Calculated properties

r2SCAN+U gives Ba2UO4 (space group Pbam, orthorhombic) a modulus of the U atomic spin moment with SO coupling of 1.51 μB.

r2SCAN meta-GGA gives Sr4CaAu5 (space group P4/mmm, tetragonal) a nearest-neighbour Ca–Au distance of 3.12 Å and a nearest-neighbour Sr–Au distance of 3.28 Å.

r2SCAN meta-GGA predicts that NaCeAu2P2 (space group P-3m1, trigonal) has a 3p-projected electron count per P site in the occupied bands of 4.0 and an occupied P 3p band centre relative to EF of -3.54 eV.

r2SCAN+U predicts that Mn2Pd3O8 (space group C2/m, monoclinic) (at 600 K) has a frequency at which the normalised accumulated lattice thermal conductivity for 100 nm crystallites reaches 50% of 78 cm^-1 and a frequency at which the normalised accumulated lattice thermal conductivity for 100 nm crystallites reaches 90% of 194 cm^-1.

DFT (PBEsol) gives the UPtGe (100) surface (space group Imm2, orthorhombic) (6.5 Å film) a density of states within about 0.2 eV of the Fermi energy of 2.035 states/eV per atom, a spin polarisation in the vicinity of the Fermi level of 76.34 % and a largest local spin magnetic moment μ_spin of 2.151 μB.

r2SCAN meta-GGA predicts that the Ni3Sn4 (10-11) surface (space group R-3m, rhombohedral) (Sn-terminated, with Sn and Ni beneath) has a specific surface energy of 1.02 J m⁻².

r2SCAN+rVV10 with HSE06 band edges predicts that I-42m Cu2CdSnS4(001) on Pm-3m BaSnO3(100) has a VBM of Cu2CdSnS4 relative to BaSnO3 of 0.959 eV and a CBM of Cu2CdSnS4 relative to BaSnO3 of -0.555 eV.

r2SCAN meta-GGA predicts that ScCuBi2 (space group P4/nmm, tetragonal) has a Sc-3d N(EF) per eV per Sc atom of 0.47, a Cu-3d N(EF) per eV per Cu atom of 0.058, a Bi-6s N(EF) per eV per Bi atom of 0.025 and a Bi-6p N(EF) per eV per Bi atom of 0.30.

r2SCAN meta-GGA gives the (20-1) surface of BiAlS2 (space group C2/c) (ending in half a plane of Bi over S) a Bi surface-atom displacement along the outward normal, referenced to the slab center of -0.26 Å.

r2SCAN meta-GGA gives Mn2GeN3 (space group Cmc21) a bulk modulus B of 157 GPa.

r2SCAN+rVV10, quasi-harmonic to first order predicts that Ge3As2P (space group C2/m, monoclinic) has a r²SCAN linear thermal expansion coefficient αc at room temperature of 7.1 ppm/K.

r2SCAN meta-GGA predicts that a neutral Mg vacancy in MgY2ZrO6 (space group P21/c) (40-atom cell) has a net μ_spin per cell of 2 μB and a largest local spin magnetic moment μ_spin of 0.328 μB.

r2SCAN+U+rVV10 shifted to the HSE06 gap predicts that HgTi2Br6 (space group C2/m, monoclinic) has a refractive index at 589 nm in a direction 42° from the a axis of 2.12, a nb(589 nm) of 2.17 and a refractive index at 589 nm at 44° to the c axis of 2.47.

r2SCAN meta-GGA gives Y3Zn9Al2 (space group Immm) an Im ε_inter at ħω = 0.5 eV of 77, an Im ε_inter at ħω = 0.75 eV of 62, an Im ε_inter at ħω = 1 eV of 42, an Im ε_inter at ħω = 1.25 eV of 31, an Im ε_inter at ħω = 1.5 eV of 26 and an Im ε_inter at ħω = 2 eV of 18.

HSE06 hybrid DFT predicts that NiAs-type BaO (space group P63/mmc, hexagonal) (at 8 GPa) has an average volume per atom of 18.7 A^3/atom.

r2SCAN meta-GGA gives SrInSi (space group C2/m, monoclinic) an Im ε_inter at ħω = 3 eV of 12 and an Im ε_inter at ħω = 5 eV of 6.0.

r2SCAN meta-GGA gives MgZn3S4 (space group Pm) an energy spacing of the two uppermost valence bands of 0.01 eV.

r2SCAN and r2SCAN+rVV10 gives MgZnTe2 (space group P-4m2, tetragonal) (remark: signs depend on the cell's orientation) a r13^ion of 0.17 pm/V and a r51^ion of -0.12 pm/V.

r2SCAN+rVV10 predicts that TmOI (space group P4/nmm, tetragonal) has an E_form of -3.10 eV per atom.

HSE06 hybrid DFT gives N on O's site in V2O5 (space group Cc) (site 4a at 0.33 0.5 0.32) (remark: further charges may be stable) a transition level ε(3+/2+) measured from the VBM of 1.04 eV, a transition level ε(3+/2+) measured down from the CBM of 1.93 eV, a transition level ε(2+/+) measured from the VBM of 1.90 eV, a transition level ε(2+/+) measured down from the CBM of 1.08 eV, a transition level ε(+/-) measured from the VBM of 2.11 eV and a transition level ε(+/-) measured down from the CBM of 0.87 eV.

r2SCAN meta-GGA gives AgBiPdF6 (space group P42nm, tetragonal) a maximum spin moment within an atomic sphere of 1.41 μB and an energy change from the most favourable altermagnetic order to the most favourable competing order of -5.4 meV per magnetic atom.

r2SCAN meta-GGA predicts that Y2NiPdGa4 (space group Amm2, orthorhombic) has an Im ε_inter at ħω = 0.5 eV of 40, an Im ε_inter at ħω = 0.75 eV of 27, an Im ε_inter at ħω = 1 eV of 22, an Im ε_inter at ħω = 1.25 eV of 30, an Im ε_inter at ħω = 1.5 eV of 26 and an Im ε_inter at ħω = 2 eV of 19.

HSE06 hybrid DFT gives Sc on Mg's site in antifluorite Mg2Ge (space group Fm-3m) a transition level ε(+/0) measured from the VBM of 0.51 eV and a transition level ε(+/0) measured down from the CBM of 0.00 eV.

r2SCAN+rVV10 with HSE06 band edges predicts that the Fd-3m ZnGa2O4(100)/F-43m InP(100) heterojunction, fit 2 has a VBM of ZnGa2O4 relative to InP of -2.48 eV and a CBM of ZnGa2O4 relative to InP of 0.560 eV.

HSE06 hybrid DFT gives SrMgCr(PO4)2 (space group P-1, triclinic) a largest sphere-integrated Cr moment magnitude of 3.06 μB.

r2SCAN+rVV10 gives C7H5AlCl2O2 (space group P-1) a modulus of elasticity in shear of 3.5 GPa, a modulus of elasticity in tension of 9.4 GPa, a transverse contraction ratio of 0.36, a calculated density of 1.66 g/cm^3, a hydrostatic bulk modulus of 10.8 GPa and a universal anisotropy of 6.0.

optPBE-vdW gives antiperovskite Ca3SnO (+2.25% biaxial strain in the (110) plane) a lowest ω_opt(Γ) (< 0 if imaginary) of 95.39 cm^-1.

HSE06 hybrid DFT predicts that In4Ga3AlAs8 (space group P-4m2) (+1.5% uniaxial strain along [110]) has a mean ε_trans of -0.548 %.

r2SCAN meta-GGA gives SrCa (space group P4/mmm, tetragonal) a L* of 90, a redness (a*) of -2, a b* of 9 and a CIE 1976 a,b chroma of 10.

r2SCAN meta-GGA gives ScAu4 (space group I4/m, tetragonal) a phonon energy at which the cumulative resistivity at 77 K reaches 50% of its total of 8.6 meV.

r2SCAN meta-GGA gives TiO2 (space group Pnma, orthorhombic) a C11 of 22.5 GPa, a C12 of -12.7 GPa, a C13 of 8.7 GPa, a C22 of 132 GPa, a C23 of 64.8 GPa and a C33 of 64.4 GPa.

DD-RSH-CAM gives an interstitial H atom in zircon-type ScVO4 (space group I41/amd, tetragonal) (remark: further charges may be stable) a zero-phonon line for hole capture in charge state 0 of 3.08 eV, an E_rel (h⁺ capture at q = 0) of 1.36 eV, an avg. phonon energy (h⁺ capture at q = 0) of 91 meV, a classical activation energy for non-radiative capture of a hole by the defect with charge 0 of 0.54 eV and a luminescence band maximum for radiative capture of a hole by the defect with charge 0 of 1.72 eV.